Compound  Space group  Functional  Result
Tl$_{3}$Re$_{2}$OCl$_{10}$  I4/mmm  r²SCAN+rVV10  dE_g/dP -26.6 meV/GPa; calculated band gap volume deformation potential 0.70 eV; calculated dE_g^dir/d ln V 0.36 eV; fractional change in magnetic moment per fractional change in volume 0.32; bulk modulus of elasticity 26.1 GPa
gallium tantalum oxide (GaTaO$_{4}$)  Cmmm  r²SCAN  dE_g/dP 1.4 meV/GPa; calculated band gap volume deformation potential -0.30 eV; calculated dE_g^dir/d ln V -0.30 eV; bulk modulus of elasticity 206 GPa
GeP$_{2}$S$_{6}$  R3  r²SCAN+rVV10  dE_g/dP 27.9 meV/GPa; calculated band gap volume deformation potential -0.66 eV; calculated dE_g^dir/d ln V 0.02 eV; bulk modulus of elasticity 23.6 GPa
manganese oxide (Mn$_{5}$O$_{8}$)  C2/m  r²SCAN+U  dE_g/dP -56.5 meV/GPa; calculated band gap volume deformation potential 4.30 eV; calculated dE_g^dir/d ln V 0.64 eV; fractional change in magnetic moment per fractional change in volume 0.24; bulk modulus of elasticity 76.0 GPa
C13H21NaO4  P1  r²SCAN+rVV10  dE_g/dP -55.9 meV/GPa; calculated band gap volume deformation potential 0.62 eV; calculated dE_g^dir/d ln V 0.62 eV; bulk modulus of elasticity 11.1 GPa
C$_{20}$H$_{22}$F$_{4}$O$_{6}$S$_{2}$  C2  r²SCAN+rVV10  dE_g/dP -71.7 meV/GPa; calculated band gap volume deformation potential 0.95 eV; calculated dE_g^dir/d ln V 0.79 eV; bulk modulus of elasticity 13.3 GPa
Ca$_{8}$Zn$_{3}$CoSi$_{8}$O$_{28}$  P$\bar{4}$  r²SCAN+U  dE_g/dP 4.0 meV/GPa; calculated band gap volume deformation potential -0.40 eV; fractional change in magnetic moment per fractional change in volume 0.00; bulk modulus of elasticity 99.0 GPa
barium iridium indium germanide (BaIr$_{4}$In$_{2}$Ge$_{4}$)  I$\bar{4}$2m  r²SCAN  dE_g/dP 7.1 meV/GPa; calculated band gap volume deformation potential -1.00 eV; calculated dE_g^dir/d ln V -0.71 eV; bulk modulus of elasticity 140 GPa
Ge$_{2}$SiAs$_{3}$  C2/m  r²SCAN+rVV10  dE_g/dP -238 meV/GPa; calculated band gap volume deformation potential 5.29 eV; calculated dE_g^dir/d ln V 5.34 eV; bulk modulus of elasticity 22.2 GPa
tantalum molybdenum oxide (TaMoO$_{4}$)  Cmmm  r²SCAN+U  dE_g/dP -18.0 meV/GPa; calculated band gap volume deformation potential 4.02 eV; calculated dE_g^dir/d ln V 3.71 eV; fractional change in magnetic moment per fractional change in volume 0.27; bulk modulus of elasticity 223 GPa
Ba2Ca2Sb2Se  I4/mmm  r²SCAN+rVV10  dE_g/dP -50.2 meV/GPa; calculated band gap volume deformation potential 1.84 eV; calculated dE_g^dir/d ln V 1.73 eV; bulk modulus of elasticity 36.6 GPa
barium strontium tin oxide (Ba$_{4}$SrSn$_{5}$O$_{15}$)  P4/mmm  r²SCAN  dE_g/dP 80.3 meV/GPa; calculated band gap volume deformation potential -12.8 eV; bulk modulus of elasticity 160 GPa